{"compound": "ZnLaRbTe3", "space_group": "Cmcm", "method": "r2SCAN+rVV10", "electric field gradient Vzz at Rb [×10²¹ V/m²]": -0.39, "asymmetry parameter of the electric field gradient at Rb": 0.49, "magnitude of CQ(Rb) [MHz]": 1.26, "highest zero-field quadrupole resonance frequency of the Rb nuclei [MHz]": 0.654, "electric field gradient Vzz at La [×10²¹ V/m²]": 4.07, "asymmetry parameter of the electric field gradient at La": 0.08}
{"compound": "Tl3HSe2O8", "space_group": "C2/m", "method": "r2SCAN shifted to the HSE06 gap", "static index of refraction (electronic only)": 1.91, "ε_inf": 3.66, "refractive index at 589 nm": 1.96, "optical birefringence (λ → ∞)": 0.063, "birefringence Δn at 589 nm": 0.067, "Abbe coefficient": 29}
{"compound": "AlNiTh", "space_group": "P-62m", "method": "r2SCAN meta-GGA", "ε2^inter(0.5 eV)": 60, "ε2^inter(0.75 eV)": 48, "ε2^inter(1 eV)": 45, "ε2^inter(1.25 eV)": 38, "ε2^inter(1.5 eV)": 38, "ε2^inter(2 eV)": 25}
{"compound": "Al4Co8FeZr3", "space_group": "Pm-3m", "method": "r2SCAN meta-GGA", "mean atomic volume [Å³/atom]": 13}
{"compound": "zircon-type YAsO4", "system": "(310) surface plane", "method": "r2SCAN meta-GGA", "surface energy per unit area [J/m2]": 0.9}
{"compound": "stibiocolumbite (NbSbO4)", "method": "r2SCAN meta-GGA", "remark": "signs depend on the cell's orientation", "linear electrooptic coefficient r13 (ionic term) [pm/V]": 15.1, "linear electrooptic coefficient r23 (ionic term) [pm/V]": -13.1, "linear electrooptic coefficient r33 (ionic term) [pm/V]": -11.1, "linear electrooptic coefficient r51 (ionic term) [pm/V]": 4.37, "linear electrooptic coefficient r42 (ionic term) [pm/V]": -1.75}
{"compound": "HfFeSr2O6", "space_group": "C2/m", "method": "r2SCAN+U", "average QTAIM atomic volume of Sr [Å³]": 15.9, "average QTAIM atomic volume of Fe [Å³]": 6.8, "average QTAIM atomic volume of Hf [Å³]": 9.6, "average QTAIM atomic volume of O [Å³]": 12.9}
{"compound": "amorphous LaAlO3", "system": "W on Al's site, mean over sites", "method": "HSE06 hybrid DFT", "remark": "this method failed its lab check; a learned potential made the glass", "trap level Et − Ev (−1/0) [eV]": 4.18, "trap depth Ec − Et (−1/0) [eV]": 1.09, "trap level Et − Ev (0/+2) [eV]": 3.38, "trap depth Ec − Et (0/+2) [eV]": 1.89}